First-principles data

Task: estimate the vdW-DF-C09 result for MgCoO₂ (P3m1, no. 156) (remark: other calculations of this phase find no net moment).
Answer: total spin moment per formula unit 2.92 μB

Task: estimate the r²SCAN+D4 result for Sb₄Br₃ (P1̄, no. 2).
Answer: total spin moment per formula unit 0.00 μB

Task: estimate the r²SCAN+U result for Pb₂FeVO₆ (Cm, no. 8).
Answer: total spin moment per formula unit 0.00 μB

Task: estimate the r2SCAN result for rock-salt lutetium monotelluride (Fm3̄m, no. 225).
Answer: total spin moment per formula unit 0.00 μB

Q: What does HSEsol give for Rb2LiScP2 (Ibam)?
A: The total spin moment per formula unit is 0.00 μB.

Q: What does HSE06 give for Cu₂Ge₃O₈ (C2/m, no. 12) (remark: the magnetic order is undecided)?
A: The total spin moment per formula unit is 0.00 μB.

Task: estimate the r²SCAN+rVV10 result for Na2LiInAs2 (Ibam).
Answer: total spin moment per formula unit 0.00 μB

Q: What does r2SCAN give for Nb₂NiPt₉ (P4/mmm, no. 123)?
A: The total spin moment per formula unit is 0.00 μB.